DFT results

## tetragonal MgTi2W (space group P4/mmm, #123)
N12 results
unit cell volume (4 atoms): 69.30 Å³
volume per atom: 17.33 Å³

## rhombohedral Ba2ZrSnO6 (space group R-3, #148)
r²SCAN results
unit cell volume (hexagonal axes, Z = 3): 433.7 Å³
volume per atom: 14.46 Å³

## tetragonal LiAlTe2 (space group I4/mcm, #140)
r²SCAN results
cell volume: 440.8 Å³
number of atoms in the cell: 16

## tetragonal LiPdH (space group P4_2/mmc, #131)
GGA-PBEsol results
volume of the conventional unit cell: 62.76 Å³
number of formula units Z: 2